DFT results

Task: estimate the PBE+D3(BJ) result for TaNbW2S4Se4 (P-6m2).
Answer: formation enthalpy -0.88 eV per atom

Q: What does r²SCAN+rVV10 give for IrTaTe4 (P21/m)?
A: The formation enthalpy is -0.41 eV per atom.

Q: What does PBEsol give for tetragonal HfTiCN (P4/mmm)?
A: The formation enthalpy is -1.45 eV per atom.

Q: What does r2SCAN give for Na3N (Pm-3m)?
A: The formation enthalpy is 0.20 eV per atom.